Computed values

triclinic F₆MnV (space group P-1, triclinic) by r²SCAN+U -> phonon entropy Sph(50 K) 17.6 J/(mol K), phonon entropy Sph(100 K) 58.4 J/(mol K), phonon entropy Sph(200 K) 136.8 J/(mol K), phonon entropy Sph(298 K) 199.2 J/(mol K), phonon entropy Sph(600 K) 325.6 J/(mol K), phonon entropy Sph(1000 K) 424.0 J/(mol K)
Ba2Ag3AuGa4 (space group P-4m2) by r2SCAN meta-GGA -> E_hull 67 meV atom⁻¹, energy of cohesion 3.12 eV atom⁻¹, total DOS at the Fermi energy 0.57 per eV per atom, unenhanced Sommerfeld coefficient γ 13.5 mJ/(mol K²), calculated density 7.63 g cm⁻³, DFT+SOC formation energy -0.376 eV atom⁻¹
tetragonal Pt₆TiZr (space group P4/mmm, tetragonal) by r2SCAN meta-GGA -> E_hull 14 meV atom⁻¹, energy of cohesion 6.56 eV atom⁻¹, total DOS at the Fermi energy 0.16 per eV per atom, unenhanced Sommerfeld coefficient γ 3.04 mJ/(mol K²), calculated density 17.34 g cm⁻³, DFT+SOC formation energy -0.981 eV atom⁻¹
tetragonal Ba₃Cu₂ (space group P4/mbm, tetragonal) by r2SCAN meta-GGA -> E_hull 82 meV atom⁻¹, energy of cohesion 2.73 eV atom⁻¹, total DOS at the Fermi energy 0.57 per eV per atom, unenhanced Sommerfeld coefficient γ 6.75 mJ/(mol K²), calculated density 4.90 g cm⁻³
CoIr₂Zn, slab model of the (110) surface, approximately 8 Å thick by PBEsol+DMFT -> Sommerfeld parameter γ 22.784 mJ/(mol K²)
trigonal Pt₃Sb₂ (space group P-3m1, trigonal) by r2SCAN meta-GGA -> E_hull 90 meV atom⁻¹, energy of cohesion 4.72 eV atom⁻¹, total DOS at the Fermi energy 0.40 per eV per atom, unenhanced Sommerfeld coefficient γ 4.75 mJ/(mol K²), calculated density 13.76 g cm⁻³, DFT+SOC formation energy -0.249 eV atom⁻¹
WB6O12 (space group R-3) by a learned potential, harmonic, on a structure that the potential relaxed and DFT didn't -> upper-to-lower edge frequency ratio of the lowest phonon band gap (machine-learning potential, 1 if no gap) 1.15, zero-point vibrational energy (ZPVE) from a machine-learning interatomic potential 120.0 meV atom⁻¹, vibrational entropy at 298 K from a machine-learning potential 253 J/(mol K)
Ti4Ni3PtGe4 (space group P-43m) by r2SCAN meta-GGA -> direction-averaged CLTE at 300 K 7.693 ppm/°C, heat-capacity-weighted average of the mode Grüneisen parameters at 300 K 1.526, heat capacity at constant pressure (300 K) 275.5 J/(mol K), entropy (298.15 K) 322.0 J/(mol K)
orthorhombic B₃CoV (space group Cmcm, orthorhombic) by r2SCAN meta-GGA -> phonon entropy Sph(50 K) 0.5 J/(mol K), phonon entropy Sph(100 K) 7.0 J/(mol K), phonon entropy Sph(200 K) 32.0 J/(mol K), phonon entropy Sph(298 K) 58.5 J/(mol K), phonon entropy Sph(600 K) 125.5 J/(mol K), phonon entropy Sph(1000 K) 183.5 J/(mol K)
tetragonal B₅N₄P (space group I-4, tetragonal) by r2SCAN meta-GGA -> entropy (298.15 K) 47.64 J/(mol K)
NiGe (space group P6/mmm) by PBEsol+DMFT -> Sommerfeld parameter γ 3.274 mJ/(mol K²)
tetragonal Ga₂GeLa₅ (space group I4/mcm, tetragonal) by r2SCAN meta-GGA -> E_hull 19 meV atom⁻¹, energy of cohesion 4.29 eV atom⁻¹, total DOS at the Fermi energy 0.72 per eV per atom, unenhanced Sommerfeld coefficient γ 13.52 mJ/(mol K²), calculated density 6.39 g cm⁻³